Rb$_2$CuF$_5$ (No. 123) was studied in r²SCAN, where its site magnetic moment (max.) equals 1.15 μ_B, its magnetisation μ$_{0M}$ equals 0.00 T and its energy of the lowest non-ferromagnetic order relative to the ferromagnetic state equals -175 meV per magnetic atom. Within r²SCAN, Ag$_3$Cu$_4$F$_{12}$ (No. 139) is found to have a theoretical density of 5.72 g/cm^3. Ca2Mg2SeS3 (Amm2) was studied in GGA-PBEsol (remark: doubtful), where its CBM effective mass equals 0.57 m_e. F on O's site next to Nb on Zr's site in monoclinic ZrO2 (P21/c) was studied in HSE, where its (2+/1+) double donor level above the valence band equals 3.48 eV, its (2+/1+) double donor level below the conduction band equals 1.73 eV, its (1+/0) donor level above the valence band equals 4.08 eV and its (1+/0) donor level below the conduction band equals 1.13 eV.